First-principles data

Within HSE06 hybrid DFT, rhombohedral LaZnAlP2O (R3m, No. 160) is found to have an average volume per atom of 19.4 A^3/atom.
Within r2SCAN meta-GGA, tetragonal PtCuAuIn (I-4m2, No. 119) is found to have a magnitude of CQ(In) of 80.7 MHz and a highest zero-field quadrupole resonance frequency of the In nuclei of 13.5 MHz.
PbFCl-type CaClF was studied in r²SCAN+rVV10, where its ρ equals 3.11 g/cc, its E_hull (compound itself excluded from the hull) equals -44 meV per atom and its cohesive energy Ec equals 5.07 eV per atom.
a monoclinic TaFe2Ru9Ga2Al4(100) slab (C2/m, No. 12) was studied in r2SCAN meta-GGA, where its vacuum work function equals 4.61 eV.